First-principles data

VTl2F4 (I4/mmm) | PET-OMat-S (machine-learned potential) (remark: doubtful: a reported test of magnetic order or of stability may not show what is said of it) | unit cell volume (Z = 2): 255.3 Å³ | volume per atom: 18.23 Å³
Zn2PdMg3 (P4/mmm) | r²SCAN+D3(BJ)+SOC | unit-cell volume: 97.79 Å³ | number of atoms in the cell: 6
Pt2PdSbTe (P21/m) | PBEsol | unit cell volume: 198.1 Å³ | number of atoms in the cell: 10
Ba3NF3 (P21/m) | r2SCAN | conventional cell volume: 319.2 Å³ | number of atoms in the cell: 14